DFT results

With PET-MAD-S 1.6 (machine-learned potential), we obtain for InGaS3 (space group Cm, #8) (remark: doubtful: it relaxed to a cell whose proportions differ from the given one's by over 8%) a unit cell volume (20 atoms) of 436.5 Å³ and a volume per atom of 21.82 Å³.

Calculations on Ba2PtAg (space group P2_1/m, #11) with DFT-r2SCAN yield a cell volume V (8 atoms) of 259.5 Å³.

With DFT-PBEsol, we obtain for Sc6GeTe3S2 (space group C2, #5) a cell volume (Z = 2) of 509.0 Å³.

Calculations on wurtzite GaN (space group P6_3mc, #186) with AM05 yield a conventional cell volume (4 atoms) of 46.04 Å³.

Calculations on Li2CrO2 (space group P-3m1, #164) with DFT-HSE06 (remark: not the ground state) yield a volume of the conventional unit cell (5 atoms) of 63.52 Å³ and a volume per atom of 12.70 Å³.

Calculations on In4As3Sb (space group P-4m2, #115) with DFT-r2SCAN yield a unit cell volume of 241.2 Å³ and a number of formula units Z of 1.

With r2SCAN+rVV10, we obtain for Cu2Sn2O5 (space group P-1, #2) a volume of the unit cell (Z = 4) of 423.0 Å³.

With DFT-PBEsol, we obtain for MoSiC2 (space group P-4m2, #115) a volume of the conventional unit cell of 46.42 Å³, a number of formula units Z of 1 and a volume per atom of 11.60 Å³.

With r2SCAN+rVV10+SOC, we obtain for TaRhPt2 (space group P4/mmm) a unit cell volume of 60.12 Å³ and a number of atoms in the cell of 4.

Calculations on Nb3Te4Se2 (space group C2/m, #12) with r2SCAN+rVV10 yield a unit cell volume of 452.9 Å³ and a number of atoms in the cell of 18.

With DFT-r2SCAN, we obtain for FeCo2Pd5 (space group Cmmm, #65) a cell volume V of 222.2 Å³ and a number of atoms in the cell of 16.

With PET-OMat-S (machine-learned potential), we obtain for ZrPtGe2 (space group Pmn2_1, #31) a unit cell volume (8 atoms) of 144.7 Å³.

With PET-OMAD-S (machine-learned potential), we obtain for Ca2Ti2SnSiO10 (space group C2) a cell volume V of 393.8 Å³, a number of atoms in the cell of 32 and a volume per atom of 12.31 Å³.

With PET-OMAD-S (machine-learned potential), we obtain for ScTaC2 (space group R-3m, #166) a volume of the unit cell (hexagonal axes) of 137.3 Å³ and a number of formula units Z of 3.

With DFT-r2SCAN, we obtain for Nb5VGa2 (space group P-4m2, #115) a cell volume V of 134.3 Å³ and a number of formula units Z of 1.

Calculations on W3PtS6Se2 (space group C2/m) with rev-vdW-DF2 yield a unit cell volume (Z = 2) of 463.5 Å³ and a volume per atom of 19.31 Å³.

With rev-vdW-DF2, we obtain for Cu2BrCl3 (space group Pm, #6) (remark: doubtful) a unit-cell volume of 133.2 Å³ and a number of formula units Z of 1.

Calculations on MoPt3 (space group Pmmm, #47) with DFT-r2SCAN yield a unit-cell volume (Z = 1) of 60.73 Å³ and a volume per atom of 15.18 Å³.

With DFT-PBEsol, we obtain for Pb2TiBiO6 (space group Fm-3m, #225) a unit cell volume of 558.0 Å³ and a number of formula units Z of 4.

With DFT-r2SCAN, we obtain for MgPdInSn (space group P3m1, #156) a unit cell volume (Z = 1) of 91.96 Å³.

With DFT-r2SCAN, we obtain for delta′-LiAl3 (space group Pm-3m) a volume of the unit cell of 63.84 Å³ and a number of formula units Z of 1.

With SevenNet-l3i5 (machine-learned potential), we obtain for La2O2Te (space group I4/mmm, #139) a volume of the unit cell (10 atoms) of 225.9 Å³.

Calculations on MgZr4Cu (space group P4/mmm, #123) with EAM (force field) yield a volume of the unit cell (6 atoms) of 122.7 Å³.

Calculations on Ag2CrO2 (space group P-3m1, #164) with BLYP yield a unit-cell volume (5 atoms) of 70.40 Å³.

Calculations on ordered ZrTe0.25S2.75 (space group Pm, #6) with r2SCAN+rVV10 yield a volume of the conventional unit cell of 351.2 Å³ and a number of atoms in the cell of 16.

Calculations on 1T-TiSe2 (space group P-3m1, #164) with r2SCAN+D4 yield a unit cell volume (Z = 1) of 66.99 Å³.

Calculations on MgCdHgS3 (space group P3m1, #156) with r2SCAN+rVV10 yield a cell volume V (6 atoms) of 146.5 Å³.

Calculations on Heusler Ir2MnAl (space group Fm-3m) with DFT-r2SCAN yield a unit cell volume of 219.5 Å³ and a number of atoms in the cell of 16.

Calculations on BaSbBr (space group Fdd2, #43) with PET-MAD-S 1.6 (machine-learned potential) yield a volume of the conventional unit cell of 949.5 Å³ and a number of atoms in the cell of 24.

With r2SCAN+U, we obtain for Na2FeGeF6 (space group P1, #1) a unit-cell volume of 134.6 Å³ and a number of formula units Z of 1.

With r2SCAN+D4, we obtain for BaEu2ZnO5 (space group Pnma, #62) a unit cell volume (Z = 4) of 517.3 Å³.

With DFT-PBEsol, we obtain for Mn2Al (space group Fmmm) a volume of the unit cell (12 atoms) of 134.5 Å³.